First-principles data

Sr2PtAuGa12 (space group I4/mmm) / DFT-HSE06 / conventional cell volume 639.5 Å³ / number of atoms in the cell 32 / volume per atom 19.98 Å³
La₂C (space group P4/mmm) / DFT-r2SCAN / conventional cell volume 79.49 Å³ / number of atoms in the cell 3
La₅Ge₆ (space group Cmmm) / DFT-r2SCAN / unit cell volume (Z = 2) 575.7 Å³
Zn₂Mg₂SSe₃ (space group P3m1) / DFT-HSE06 / cell volume V 190.2 Å³ / number of formula units Z 1
Fe₃GaN (space group Pm-3m) / PET-OMat-S (machine-learned potential) / unit cell volume 51.34 Å³ / number of formula units Z 1
double perovskite Ca₂NiWO₆ / r2SCAN+U / cell volume V (20 atoms) 229.8 Å³ / volume per atom 11.49 Å³
HgZn₂CdSSe₃ (space group Cm) / AM05 / conventional cell volume 394.8 Å³ / number of atoms in the cell 16
Tl₄TiO₄ (space group P2₁/m) / DFT-r2SCAN / cell volume V (Z = 2) 401.8 Å³
ZrSn₃Se₈ (space group Cm) / r2SCAN+D3(BJ) / volume of the conventional unit cell (Z = 2) 630.8 Å³
SrCu4Zn9 (space group I4/mcm) / DFT-r2SCAN / unit cell volume 843.9 Å³ / number of formula units Z 4
Sr4Zn4Sn18Ge (space group I-43m) / DFT-r2SCAN / unit-cell volume 1625 Å³ / number of formula units Z 2
UAgSi (space group P6₃/mmc) / SevenNet-l3i5 (machine-learned potential) / unit cell volume 113.8 Å³ / number of formula units Z 2